First-principles data

compound; space group; method; result
Ni2PtTaSi4; Pm; PET-OMat-S (machine-learned potential); cell volume (Z = 1) 114.7 Å³
Sc2Si2O7; P21/c; r2SCAN+rVV10; "cell volume 248.6 Å³; number of formula units Z 2"
Ga2Pd6B; Fm-3m; DFT (PBEsol); "cell volume (Z = 4) 500.4 Å³; volume per atom 13.90 Å³"
Co2CrGe; P4/mmm; r2SCAN meta-GGA; "cell volume 46.23 Å³; number of formula units Z 1"
Bi7CuIn4Ta3ReO28; P1; HSE06 hybrid DFT; cell volume (Z = 1) 629.2 Å³
La4N3F3; P2/m; PET-MAD-S 1.6 (machine-learned potential); "cell volume (10 atoms) 176.7 Å³; volume per atom 17.67 Å³"
CaGe2; I4/mmm; PBE+D3(BJ); cell volume (6 atoms) 141.2 Å³
Sc; R-3m; DFT-LDA; "cell volume (hexagonal axes, 9 atoms) 202.1 Å³; volume per atom 22.46 Å³"
Ir4Os2Ta5Ge5; I-4; DFT (PBE); cell volume (32 atoms) 560.0 Å³
IrFeSrNaO6; R3; PBE0; "cell volume (hexagonal axes) 346.8 Å³; number of atoms in the cell 30; volume per atom 11.56 Å³"
BaHgO2; P21212; DFT (PBEsol); "cell volume (8 atoms) 160.9 Å³; volume per atom 20.11 Å³"
ordered Sn0.25Ge0.125Si0.625; Cm; GFN1-xTB (tight binding); "cell volume (16 atoms) 388.8 Å³; volume per atom 24.30 Å³"
trigonal Bi2Mg3; -; revPBE; cell volume (Z = 1) 147.1 Å³
AuScO; P4/nmm; r2SCAN meta-GGA; "cell volume (6 atoms) 93.24 Å³; volume per atom 15.54 Å³"
Ti8Co3Cu; C222; DFT (PBEsol); cell volume (Z = 2) 346.6 Å³
TiCr2Te2Se2; Cm; PET-OMat-S (machine-learned potential); "cell volume 313.5 Å³; number of atoms in the cell 14"
SnZrHfS6; Cm; HSE06+D3(BJ); "cell volume 388.6 Å³; number of atoms in the cell 18"
WNbO4; P2/m; r2SCAN+rVV10; cell volume (Z = 1) 71.61 Å³
ScNaS2; R-3m; r2SCAN+rVV10; "cell volume (hexagonal axes) 237.0 Å³; number of atoms in the cell 12"
Ga6N5P; P3m1; GFN1-xTB (tight binding); "cell volume 176.1 Å³; number of atoms in the cell 12; volume per atom 14.67 Å³"
wurtzite InAs; P63mc; PET-OMat-S+D3(BJ) (machine-learned potential); cell volume (4 atoms) 114.4 Å³
Al4CuY3; Pmmn; r2SCAN meta-GGA; cell volume (Z = 2) 351.7 Å³
ordered Cs0.5Na0.5MgP; P4mm; SCAN+rVV10; "cell volume 159.5 Å³; number of atoms in the cell 6"
Ga5N2P2As; R3m; DFT (PBEsol); "cell volume (hexagonal axes, Z = 3) 507.5 Å³; volume per atom 16.92 Å³"